{"formula": "Ge₄As₂Te₇ (0001)/hexagonal MoTe₂ (0001) stack", "xc": "r2SCAN+rVV10", "interface separation energy [J/m^2]": 0.285, "shortest distance across the interface [Å]": 3.85}
{"formula": "ZnSiO₃", "sg": "R3c", "xc": "rigid-ion Morse (force field)", "Voigt–Reuss–Hill shear modulus [GPa]": 75.08, "isotropic Young's modulus in the Voigt–Reuss–Hill (VRH) scheme [GPa]": 199.0, "elastic constant C11 [GPa]": 406.6, "elastic constant C12 [GPa]": 166.8, "elastic constant C13 [GPa]": 73.55, "elastic constant C33 [GPa]": 309.6}
{"formula": "CaGe(SO4)3", "sg": "R3c", "xc": "r2SCAN", "band-gap shift per unit pressure [meV/GPa]": 186, "calculated bandgap volume deformation potential αV [eV]": -13.3, "calculated slope of the minimum direct gap vs. ln(V/V0) [eV]": -13.3, "inverse volume compressibility [GPa]": 71.4}
{"formula": "Sc₃Zr₂Al", "sg": "Cmmm", "xc": "r2SCAN", "(ρλ)_max (worst transport axis) [×10⁻¹⁶ Ω m²]": 25.2, "charge-current spin polarization Pj [%]": 15}
{"formula": "TaCo₂Pd", "sg": "Pmmn", "xc": "r2SCAN", "density of states within about 0.2 eV of the Fermi energy [states/eV per atom]": 0.868, "spin polarization near EF [%]": -45.83, "maximum spin magnetic moment on a single atom [μ_B]": 1.327}
{"formula": "CdIn2SnAs4", "sg": "I-42m", "case": "(101) surface, ending in half a plane of Cd over As", "xc": "r2SCAN+rVV10", "tensile surface stress τ averaged over in-plane directions [N/m]": 0.2}
{"formula": "Y₂Ni₂GaAl", "sg": "Pm", "xc": "r2SCAN", "Ni–Al nearest-neighbor distance [Å]": 2.49, "Ni–Ga nearest-neighbor distance [Å]": 2.54, "Y–Ni nearest-neighbor distance [Å]": 2.82}
{"formula": "Ti₃Ir₂CoAl₃", "sg": "P6̄2m", "xc": "PBEsol", "isotropic aggregate VS [km s⁻¹]": 2.987, "θD from elastic constants [K]": 409.2}
{"formula": "Ba2Au4Zn3Ge", "sg": "P-4m2", "xc": "r2SCAN", "perceptual lightness L*": 86, "a* value": 3, "CIE b*": -1, "chroma (C*ab)": 3}
{"formula": "Pt2In3", "case": "(0001) film, about 11 Å thick, with Ga for the outermost In", "xc": "HSE06", "remark": "doubtful", "work function [eV]": 4.7}
{"formula": "BeZnGe2As4", "sg": "I-42m", "case": "electrons", "xc": "HSE06 + spin-orbit coupling", "Seebeck coefficient S at T = 900 K and doping concentration 1e+18 cm⁻³ [μV/K]": -181, "Seebeck coefficient S at T = 900 K and doping concentration 1e+19 cm⁻³ [μV/K]": -243, "Seebeck coefficient S at T = 900 K and doping concentration 1e+20 cm⁻³ [μV/K]": -116}
{"formula": "HfS₂", "sg": "R3̄m", "xc": "r2SCAN+rVV10", "average QTAIM atomic volume of Hf [Å3]": 12.0, "average QTAIM atomic volume of S [Å3]": 28.3}
{"formula": "TaTi2W3", "sg": "Amm2", "xc": "r2SCAN", "e-ph coupling constant": 0.787, "mean free path le of conduction electrons at 300 K [nm]": 2.692}
{"formula": "CrSiF6", "sg": "P-1", "xc": "r2SCAN+U", "Cr atomic magnetic moment μ(Cr) [μ_B]": 3.19}
{"formula": "HfTiSi₂O₈", "sg": "I4̄m2", "case": "T = 600 K", "xc": "r2SCAN", "lattice thermal conductivity along the a axis [W/m·K]": 5.3, "lattice thermal conductivity along the b axis [W/m·K]": 5.3, "κL,c [W/m·K]": 4.9}
{"formula": "BiMgO(AsO4)", "sg": "P-1", "case": "(010) surface, ending in O over As", "xc": "r2SCAN", "E − E_VBM of occupied surface states [eV]": 0.26, "energy of the lowest unoccupied surface state below the CBM [eV]": 0.29, "tensile surface stress τ averaged over in-plane directions [N/m]": 2.1}
{"formula": "La₄O₄S₃", "sg": "Amm2", "xc": "at 0 K, r2SCAN+rVV10", "max. clamped EO coefficient rij [pm/V]": 2.44, "maximum n³r (clamped) [pm/V]": 40.9, "maximum clamped electro-optic figure of merit n³r/ε (ε along the field) [pm/V]": 3.34}
{"formula": "TiSn3O5", "sg": "P2/c", "xc": "r2SCAN+rVV10", "E_form [eV/atom]": -2.1}
{"formula": "KRb₃Pd₂H₄", "sg": "Amm2", "case": "uniaxial strain ε = -1.6% along [010]", "xc": "r2SCAN", "min. optical phonon freq. at Γ (imag. as negative) [cm-1]": 38.94}
{"formula": "InAsS₃", "sg": "Cmc2₁", "xc": "HSE06 + spin-orbit coupling", "undoped Seebeck coefficient α at 900 K (scattering rate ∝ DOS) [μV/K]": -690}
{"formula": "LiCo(CO3)2", "sg": "R-3", "xc": "r2SCAN+U", "average QTAIM atomic volume of Li [Å3]": 3.1, "average QTAIM atomic volume of Co [Å3]": 7.2, "average QTAIM atomic volume of C [Å3]": 2.7, "average QTAIM atomic volume of O [Å3]": 11.6}
{"formula": "In₆SnBi₂", "sg": "C2/m", "xc": "r2SCAN+rVV10", "perceptual lightness L*": 92, "a* value": 0.00, "CIE b*": 2, "chroma (C*ab)": 2}
{"formula": "YGeO", "sg": "P4/nmm", "xc": "r2SCAN", "bulk modulus K [GPa]": 81}
{"formula": "Li₄MgTeO₆", "sg": "C2", "xc": "r2SCAN", "average net Bader charge per Li atom [e]": 0.90, "average net Bader charge per Mg atom [e]": 1.75, "average net Bader charge per Te atom [e]": 3.38, "average net Bader charge per O atom [e]": -1.46}